Simulation summary

crystal & space group & functional & result \\
\hline
SrAuZn$_{3}$ & #42 & DFT (PBEsol) & unit cell volume 402.0 Å³; number of atoms in the cell 20 \\
InNp2Cl8 & C2/m & r²SCAN+rVV10 & unit cell volume (22 atoms) 553.7 Å³; volume per atom 25.17 Å³ \\
CrSiTeO$_{7}$ & #2 & r²SCAN+rVV10 & unit cell volume (Z = 8) 888.8 Å³; volume per atom 11.11 Å³ \\
dithallium sulfide & #164 & r²SCAN+SOC & unit cell volume 93.61 Å³; number of formula units Z 1 \\
Ti2NbRh2Cu2Al & Pmm2 & DFT (r2SCAN) & unit cell volume 116.9 Å³; number of formula units Z 1 \\
Cu$_{2}$HgSiS$_{4}$ & #7 & r²SCAN+rVV10 & unit cell volume (Z = 2) 304.0 Å³; volume per atom 19.00 Å³ \\
MnCoNiAs & P4/nmm & DFT (PBE) & unit cell volume (Z = 2) 99.28 Å³; volume per atom 12.41 Å³ \\
γ-indium sulphide & - & DFT (r2SCAN) & unit cell volume 118.0 Å³; number of atoms in the cell 5 \\